Simulation summary

At the r²SCAN level, Zn2Rh4MnTi (P4/mmm, no. 123) shows a largest spin moment within a sphere of 3.82 μB.
According to r²SCAN, CaTi2Bi2O (P4/mmm) has a largest spin moment within a sphere of 0.51 μB.
According to r²SCAN, Al2NbTi5 (I4/mmm, no. 139) has a largest spin moment within a sphere of 1.02 μB.
At the r²SCAN+U level, Na2Cu3(SeO3)4·4H2O (P21/c) shows a largest spin moment within a sphere of 0.75 μB and a best other order less best altermagnet of -2.7 meV per magnetic atom.
According to r²SCAN+U, Na2CeCoF8 (P2/m) has a largest spin moment within a sphere of 2.62 μB.
According to r²SCAN+rVV10, SnMnAg2Se4 (Pmn21, no. 31) has a largest spin moment within a sphere of 4.25 μB and a best other order less best altermagnet of -5.4 meV per magnetic atom.
At the r²SCAN level, MoV4Sb4 (I4/m, no. 87) shows a largest spin moment within a sphere of 1.45 μB and a best other order less best altermagnet of -60 meV per magnetic atom.
According to r²SCAN+rVV10, C6H12MnN8O4 (P-1, no. 2) has a largest spin moment within a sphere of 4.08 μB.
According to r²SCAN, Co2FeCr (Imm2, no. 44) has a largest spin moment within a sphere of 2.92 μB.
At the r²SCAN level, AgSrF5 (C2/c, no. 15) shows a largest spin moment within a sphere of 0.83 μB and a best other order less best altermagnet of -2.7 meV per magnetic atom.
At the r²SCAN level, CuSF (P-1) shows a largest spin moment within a sphere of 0.46 μB.
At the r²SCAN+rVV10 level, UYSr2S6 (P21/c, no. 14) shows a largest spin moment within a sphere of 1.17 μB and a best other order less best altermagnet of -1.0 meV per magnetic atom.
At the r²SCAN level, MgMnPd2 (P4/mmm) shows a largest spin moment within a sphere of 4.20 μB.
According to r²SCAN, Au9Ag2Mn (P4/mmm, no. 123) has a largest spin moment within a sphere of 4.38 μB.
At the r²SCAN level, Al2Mn (Cmcm, no. 63) shows a largest spin moment within a sphere of 2.96 μB.
At the r²SCAN level, Fe2NiSe4 (C2/m, no. 12) shows a largest spin moment within a sphere of 3.35 μB.
At the r²SCAN level, ScTiIn (Cmcm) shows a largest spin moment within a sphere of 1.13 μB.
According to r²SCAN, cesium ozonide (CsO3) (P21/c, no. 14) has a largest spin moment within a sphere of 0.29 μB, a mean spin splitting in the top 1 eV of filled states of 0.005 eV, a mean spin splitting in the bottom 1 eV of empty states of 0.003 eV and a best other order less best altermagnet of 0.0 meV per magnetic atom.
At the r²SCAN level, La4CoCu3 (P4/mmm) shows a largest spin moment within a sphere of 1.56 μB.
At the r²SCAN level, RhTlKF6 (P312, no. 149) shows a largest spin moment within a sphere of 0.32 μB.
According to r²SCAN, AlRhFeTa (F-43m, no. 216) has a largest spin moment within a sphere of 1.81 μB.
At the r²SCAN level, GaPtRhMn (Pmmm, no. 47) shows a largest spin moment within a sphere of 4.00 μB.
At the r²SCAN+U level, V2MnBaLi2O8 (P-3, no. 147) shows a largest spin moment within a sphere of 4.22 μB.
At the r²SCAN+U level, TlCuSeO5H (P21/m, no. 11) shows a largest spin moment within a sphere of 0.74 μB, a mean spin splitting in the top 1 eV of filled states of 0.038 eV, a mean spin splitting in the bottom 1 eV of empty states of 0.010 eV and a best other order less best altermagnet of -0.2 meV per magnetic atom.